DFT results

| Crystal | Space group | Theory | Remark | Result |
|---|---|---|---|---|
| V2Pt3 | No. 139 | r2SCAN meta-GGA | - | conventional cell volume 142.9 Å³; number of formula units Z 2; volume per atom 14.29 Å³ |
| Ti2Al5Si | P4/mmm | r2SCAN meta-GGA | - | unit cell volume (8 atoms) 121.8 Å³ |
| UOs2Si2 | I4/mmm | r2SCAN meta-GGA | - | volume of the unit cell 166.7 Å³; number of atoms in the cell 10 |
| Ba2SrCu3In9 | No. 42 | GGA-PBEsol | - | unit-cell volume (Z = 4) 1504 Å³ |
| Zr3Hf2TiPd6 | No. 65 | HSE06 hybrid DFT | - | cell volume 433.6 Å³; number of formula units Z 2; volume per atom 18.07 Å³ |
| HfZr2Ru2Pd2 | No. 139 | r2SCAN meta-GGA | - | cell volume V (14 atoms) 239.8 Å³ |
| chalcopyrite AgGaS2 | - | PET-OMAD-S (machine-learned potential) | - | unit cell volume 335.4 Å³; number of atoms in the cell 16 |
| YSe | Pm-3m | GGA-PBEsol | doubtful | volume of the unit cell (Z = 1) 42.83 Å³; volume per atom 21.41 Å³ |
| KHg(OCN)3 | No. 62 | r²SCAN+rVV10 | - | unit cell volume 685.5 Å³; number of atoms in the cell 44 |
| Y6P5Bi | No. 12 | r2SCAN meta-GGA | - | conventional cell volume 582.1 Å³; number of atoms in the cell 24; volume per atom 24.26 Å³ |
| ZrTaIr2Si2 | Pmn21 | MACE-MPA-0 (machine-learned potential) | - | volume of the conventional unit cell 186.4 Å³; number of formula units Z 2 |
| Ta2Au9Ni | No. 123 | SevenNet-0 (machine-learned potential) | - | unit cell volume (12 atoms) 208.7 Å³; volume per atom 17.39 Å³ |
| AgBiNb4O12 | No. 2 | GGA-PBE | - | conventional cell volume 323.1 Å³; number of formula units Z 1; volume per atom 17.95 Å³ |
| SiC | No. 58 | Tersoff (force field) | - | cell volume (8 atoms) 83.52 Å³ |
| AlN | F-43m | PET-OMAD-S+D3(BJ) (machine-learned potential) | - | cell volume V (Z = 4) 82.49 Å³ |
| PdTe | F-43m | optB88-vdW | - | volume of the unit cell 229.0 Å³; number of atoms in the cell 8 |
| ordered Cd0.75Hg0.25O | No. 31 | GGA-PBEsol | - | conventional cell volume 262.6 Å³; number of atoms in the cell 16; volume per atom 16.42 Å³ |
| LaTlSe2 | No. 166 | GGA-PBEsol | - | cell volume (hexagonal axes) 369.6 Å³; number of atoms in the cell 12; volume per atom 30.80 Å³ |
| ScPd2Cu | No. 139 | GGA-PBEsol | - | unit cell volume 118.6 Å³; number of atoms in the cell 8 |
| Sc5In | No. 65 | r2SCAN meta-GGA | - | unit-cell volume 286.2 Å³; number of atoms in the cell 12 |
| Cs2HgIn2Br6 | No. 2 | r²SCAN+rVV10 | - | volume of the conventional unit cell 406.9 Å³; number of formula units Z 1 |
| Ba5Mg | No. 123 | r2SCAN meta-GGA | - | cell volume V 353.7 Å³; number of atoms in the cell 6 |
| PtNiSi2 | No. 99 | PET-OMat-S (machine-learned potential) | - | unit cell volume (Z = 1) 53.22 Å³ |
| Zn2Al3Sb3Te2 | Cmc21 | r²SCAN+rVV10 | - | volume of the unit cell (40 atoms) 1150 Å³; volume per atom 28.76 Å³ |